At the DFT-r2SCAN level, Na4Gd2O5 (space group I4/mmm) shows a calculated E$_{gap}$ of 1.6 eV. At the DFT-r2SCAN level, LaRhGa3 (space group I4mm) shows a ρλ perpendicular to the c-axis of 10.02 10⁻¹⁶ Ω m², a ρλ figure of merit for c-axis transport of 19.78 10⁻¹⁶ Ω m², a Hill-averaged Poisson ratio of 0.344, a polycrystalline longitudinal sound velocity of 4.228 km/s, a S-wave velocity of the polycrystalline material of 2.062 km/s and a Debye temperature from elastic constants of 255.2 K.